First-principles data

According to r2SCAN, Ag3ReCl2F6 [C2/m, monoclinic] has an electron band mass of 7.00 m₀. According to r2SCAN, a neutral O monovacancy in La6MoO12 [R-3, rhombohedral] (site 18f at 0.04 0.18 0.89, O-rich) has a formation energy of the unrelaxed defect of 5.70 eV and a change in total magnetic moment of 2 Bohr magnetons. According to r2SCAN, a neutral Ge vacancy in TbPd2Ge2 [I4/mmm] (Ge-rich) has a formation energy E_f of 1.9 eV. At the r²SCAN with HSE06 band edges level, interstitial Y in tetragonal YOF [P4/nmm] shows a number of unpaired electrons per defect of charge +3 of 0.00, a number of unpaired electrons per defect of charge +2 of 1, a number of unpaired electrons per defect of charge +1 of 2, a number of unpaired electrons per defect of charge 0 of 1 and a number of unpaired electrons per defect of charge -1 of 0.00. At the r²SCAN+U+rVV10 level, AgV2Br6 [P-31m] shows a mean Bader charge on silver atoms of 0.58 e, a mean Bader charge on vanadium atoms of 1.50 e and a mean Bader charge on bromine atoms of -0.60 e. According to r2SCAN, MgY2Ni9 [R3m, rhombohedral] (-0.75% biaxial strain in the (10-10) plane) has a density of states N(E) averaged over approximately E_F ± 0.4 eV of 0.819 states/eV per atom, a DOS spin polarization near E_F of -39.36 % and a largest on-site spin moment of 0.410 Bohr magnetons. According to r2SCAN, Fe8Co7Cu [Pm-3m, cubic] has an enthalpy of formation of -0.2 eV per atom. At the r2SCAN level, Rb3RhF6 [C2/m, monoclinic] shows an E above hull of 0.0 meV per atom, an atomization energy per atom of 3.90 eV per atom and a crystal density of 4.21 g cm⁻³.